DFT results

compound  space group  case  theory  remark  result
scandium oxide ScO2  C2/m, no. 12  -  r²SCAN+D3(BJ)  -  conduction-band effective mass 1.55 m_e
Na3POS3  Cmc2_1, no. 36  electrons in the conduction band  HSE06 + spin-orbit coupling  -  S at carrier concentration 1e+18 cm⁻³ and T = 900 K -604 μV/K; S at carrier concentration 1e+19 cm⁻³ and T = 900 K -408 μV/K; S at carrier concentration 1e+20 cm⁻³ and T = 900 K -225 μV/K; S at carrier concentration 1e+21 cm⁻³ and T = 900 K -103 μV/K
calcium manganese phosphide CaMn4P2  Cmmm, no. 65  -  r2SCAN  -  bulk modulus B 69 GPa
C14H17NO  P-1, no. 2  -  r²SCAN+rVV10  -  electric field gradient Vzz at O 19.9 ×10²¹ V/m²; asymmetry parameter of the electric field gradient at O 0.64; magnitude of the O quadrupole coupling constant 12.3 MHz; highest nuclear quadrupole resonance frequency of oxygen 3.47 MHz; electric field gradient Vzz at N -10.1 ×10²¹ V/m²; asymmetry parameter of the electric field gradient at N 0.83
bismuth magnesium manganese oxide Bi2MgMnO6  R3, no. 146  -  r²SCAN+U, with HSE06's ε∞  -  max. Gamma-point phonon frequency (incl. LO/TO splitting) 684 cm^-1; maximum refractive index n over all polarization directions 2.48
bismuth magnesium zinc oxide Bi3MgZn2O8  P-1, no. 2  -  r2SCAN  -  6s-projected electron count per Bi site in the occupied bands 1.6; normalized first moment of the occupied Bi 6s projected density of states about EF -9.31 eV; 6p-projected electron count per Bi site in the occupied bands 1.4; normalized first moment of the occupied Bi 6p projected density of states about EF -4.73 eV; 3d-projected electron count per Zn site in the occupied bands 9.9; normalized first moment of the occupied Zn 3d projected density of states about EF -5.86 eV
SbO(AsO4)  P212121  interstitial Sb  r²SCAN with HSE06 band edges  further charges may be stable  transition level ε(+3/+1) measured from the VBM 2.43 eV; transition level ε(+3/+1) measured down from the CBM 1.54 eV
Sc2H2S  P-3m1, no. 164  -  r2SCAN  -  net magnetic moment μ 0.0 μ_B/atom
Sn2Sb2Te5  P-3m1, no. 164  p-type carriers  r²SCAN + spin-orbit coupling  The undoped crystal's own electrons and holes change the coefficient by 10 μV/K or more up to 10¹⁸ per cm³ at 300 K, up to 10¹⁹ at 600 K and up to 10²⁰ at 900 K, and the second set's often at heavier doping and lower temperature too. Those values hang on the gap, and on giving electrons and holes the same relaxation time. r2SCAN usually makes a gap too narrow. HSE06 gives these bands a gap of 0.15 eV  S at carrier concentration 1e+18 cm⁻³ and T = 600 K 173 μV/K; S at carrier concentration 1e+19 cm⁻³ and T = 600 K 247 μV/K; S at carrier concentration 1e+20 cm⁻³ and T = 600 K 199 μV/K
ordered MgTe0.5S0.5  R3m, no. 160  -  r²SCAN and r²SCAN+rVV10  signs depend on the cell's orientation  purely electronic Pockels coefficient r13 0.61 pm/V; purely electronic Pockels coefficient r33 -0.98 pm/V; purely electronic Pockels coefficient r51 0.62 pm/V; purely electronic Pockels coefficient r22 0.58 pm/V
Ba2GeTe5  Cm, no. 8  -  PBEsol  -  bulk modulus B 24 GPa
cadmium tin vanadium fluoride CdSnVF6  P-31c, no. 163  -  r²SCAN+U  -  Curie point Tc 1.8 K; T_ord (mean field) 2.2 K; Curie–Weiss temperature 2.2 K; magnon bandwidth 0.54 meV; magnon stiffness constant D 2.6 meV Å²; A_exch 0.02 pJ/m
beryllium mercury manganese selenide BeHgMnSe3  Imm2, no. 44  -  LDA  not the ground state  density of states within about 0.2 eV of the Fermi energy 0.023 states/eV per atom; near-EF spin polarization 37.74 %; maximum site-projected spin moment 4.122 Bohr magnetons
Sc-Zr compound Sc7Zr5  Cm, no. 8  -  r2SCAN  -  net magnetic moment μ 0.1 μ_B/atom
Ca-Pd-Cu-Ga compound CaPdCuGa  R3m, no. 160  -  r2SCAN  -  average atomic basin volume of calcium from Bader analysis 15.1 Å3; average atomic basin volume of palladium from Bader analysis 25.3 Å3; average atomic basin volume of copper from Bader analysis 19.1 Å3; average atomic basin volume of gallium from Bader analysis 19.7 Å3
SrPdAsO6  P312, no. 149  -  r2SCAN  -  wavelength at the reflectance minimum 740 nm; reflectance at the dip 9 %
cubic HfO2(111)/trigonal CaMg2Sb2(0001)  -  -  r²SCAN+rVV10  -  work of separation (WoS) 0.69 J/m2; shortest nearest-neighbor distance across the interface 1.98 Å; interfacial dipole shift 0.24 eV
B5Bi2As2Sb  R3m, no. 160  +1% isotropic strain within the (0001) plane  MACE-MPA-0 (machine-learned potential)  -  volume 18 A^3/atom
TaW3Se6Te2  P3m1, no. 156  P_Se center (site 6 of 6), on 1 of 18 sublattice sites  MS0  -  density of states within about 0.4 eV of the Fermi energy 0.331 states/eV per atom
Cu0.125Ag0.875AlSe2  I-42d, no. 122  substitutionally disordered alloy  r2SCAN  -  mean first-shell distance R for Cu–Se pairs 2.47 Å; mean first-shell distance R for Ag–Se pairs 2.65 Å
scandium aluminum carbide ScAl3C3  P6_3/mmc, no. 194  C_Al center, 2c site (1/3, 2/3, 0.25)  r²SCAN with HSE06 band edges  further charges may be stable  transition level ε(+1/0) measured from the VBM 0.74 eV; transition level ε(+1/0) measured down from the CBM 0.00 eV
zinc-blende CdTe  F-43m, no. 216  Cl_Te-Cl_Te complex  HSE06  the host may rearrange around Cl_Te–Cl_Te(0)  association energy (Fermi energy at the conduction band edge, energy cost of separating the pair) 0.22 eV; association energy (neutral pair from neutral constituents, energy cost of separating the pair) 0.22 eV
barium ytterbium tantalum oxide Ba3YbTa2O9  P-3m1, no. 164  -  r2SCAN  -  volume 15 A^3/atom
Sr7Zr(BO3)6  R-3, no. 148  Be_B center  r²SCAN with HSE06 band edges  -  full width at half maximum of the emission band at 300 K for electron capture at charge 0 0.77 eV
neodymium copper sulfide NdCuS2  P2_1/c, no. 14  V_Nd center  r²SCAN with HSE06 band edges  -  no-phonon line energy for electron trapping by the defect in charge state -1 1.18 eV; classical CC-diagram barrier to nonradiative electron trapping by a defect of charge -1 0.09 eV
Cu3AgCl4  I-42m  +0.8% biaxial strain in the (001) plane  LDA  without LO-TO splitting  highest-frequency Γ mode without LO–TO splitting 265 cm^-1
junction between Hg0.4375Zn0.1875Cd0.375S and Ge, strained to Ge (110)  -  -  HSE06 + spin-orbit coupling  -  valence band discontinuity ΔEv (positive if higher in Hg0.4375Zn0.1875Cd0.375S) -1.427 eV; calculated Eg(Hg0.4375Zn0.1875Cd0.375S) 1.393 eV; calculated Eg(Ge) 0.716 eV
La4CBi2  I4/mmm, no. 139  -  r²SCAN+rVV10  -  ⟨ε2^inter⟩ (800–2500 nm) 13
La-Ni-Ag compound La3NiAg  C2/m, no. 12  -  r2SCAN  -  elastic constant C46 -4.9 GPa
BiAs  Pnma  -  HSE06+D3  -  calculated band-gap energy 0.0 eV
Cr2PaSbO8  I-4m2, no. 119  -  HSE06  -  largest magnitude of the magnetisation integrated over one Cr-centred atomic sphere 1.54 Bohr magnetons
Fr2AgInCl6  Fm-3m  -  r²SCAN+rVV10  -  volume 29 A^3/atom